Simulation summary

When triclinic Mo2Sr5N7(010) (P-1) (Sr-terminated, with N and N beneath) is calculated with DFT-r2SCAN, the empty surface states below conduction bottom is 0.73 eV and the tensile surface stress averaged over directions is -0.5 N/m.